At the r²SCAN level, Ga1 Mn6 Si5 Zr1 [#187] (remark: doubtful: it includes the strain energy of another functional's geometry) shows an energy of formation of -0.39 eV per atom.
At the r²SCAN+rVV10 level, C12H14O2S [#2] shows an energy of formation of -0.16 eV per atom.
According to r²SCAN, Cd1 Mg3 O4 [#44] has an energy of formation of -2.46 eV per atom.
According to r²SCAN+D3, Ba1 Fe2 Se3 [#62] has an energy of formation of -1.09 eV per atom.
According to r²SCAN, Ba3Sc2Ge4O14 [C2] has an energy of formation of -2.72 eV per atom.
According to r²SCAN, Ag1 Al1 Cu2 [#123] has an energy of formation of -0.07 eV per atom.
At the r²SCAN level, C3 O1 S4 Y8 [#166] shows an energy of formation of -1.85 eV per atom.
According to r²SCAN, Ca1 Ir1 Ni4 [#65] has an energy of formation of -0.13 eV per atom.
At the r²SCAN level, Cu1 Ga5 Sc1 [#123] shows an energy of formation of -0.30 eV per atom.
At the r²SCAN level, Al2 Co1 Si1 [#11] shows an energy of formation of -0.33 eV per atom.
According to r²SCAN, La4Pt2Au5 [P2/m] has an energy of formation of -0.97 eV per atom.
At the r²SCAN+rVV10 level, Br6 Ce1 La2 [#12] shows an energy of formation of -1.97 eV per atom.
At the vdW-DF2 level, CH8N4O4Te [#2] (remark: doubtful: it includes the strain energy of another functional's geometry) shows an energy of formation of -0.38 eV per atom.
At the PBEsol level, Ca3Ti2O7 [I4/mmm] shows an energy of formation of -3.20 eV per atom. When Ca3Ti2O7 (Cmc21) is measured, the formation enthalpy is -3950.5 kJ/mol (298 K).
At the r²SCAN+U level, NaIn2MoF8 [C2/m] shows an energy of formation of -2.68 eV per atom.
At the PBEsol level, Ge7 Ni4 Ti4 [#139] shows an energy of formation of -0.60 eV per atom.
At the r²SCAN+U+rVV10 level, chalconatronite (Na2Cu(CO3)2·3H2O) shows an energy of formation of -1.40 eV per atom.
At the r²SCAN level, C1 Hf1 [#194] shows an energy of formation of -0.80 eV per atom. In the lab, C1 Hf1 (Fm-3m) shows a formation enthalpy of -218.8 kJ/mol, or -1.134 eV/atom.
At the r²SCAN level, P7 Y1 [#14] shows an energy of formation of -0.44 eV per atom.
At the r²SCAN level, orthorhombic TiNiSi [Pnma] shows an energy of formation of -0.87 eV per atom.
According to HSE06, In1 K2 O4 Sc1 [#187] (2/2 SL) has an energy of formation of -2.26 eV per atom.
At the r²SCAN level, B2 Rh7 Sn3 [#65] shows an energy of formation of -0.39 eV per atom.
According to r²SCAN, ZrRhAs [P4/nmm] has an energy of formation of -0.54 eV per atom.
At the PET-MAD-S 1.6 (machine-learned potential) level, At4 Cd1 Zn1 [#82] (1/1 SL) shows an energy of formation of -0.72 eV per atom.